First-principles data

Compound; Symmetry; Functional; Result
rosiaite-type PbSb2O6; -; DFT-r2SCAN; high-frequency dielectric constant ε_∞ (r2SCAN) 4.09
ScHf5N6; C2/m; DFT-r2SCAN; ΔE_f -2.00 eV atom⁻¹
P63mc ZnO(10-10) on P4/mbm RbAlF4(100); -; r2SCAN+rVV10 with HSE06 band edges; "VBM of ZnO relative to RbAlF4 2.41 eV; CBM of ZnO relative to RbAlF4 -4.73 eV"
Dion–Jacobson CsBa2Ta3O10; -; DFT-r2SCAN; "cesium electric field gradient (V_zz) 2.37 ×10²¹ V/m²; asymmetry parameter of the electric field gradient at Cs 0.00; modulus of the cesium nuclear quadrupole coupling e²Qq/h 0.196 MHz; highest nuclear quadrupole resonance frequency of cesium 0.042 MHz; barium electric field gradient (V_zz) 2.85 ×10²¹ V/m²; asymmetry parameter of the electric field gradient at Ba 0.00"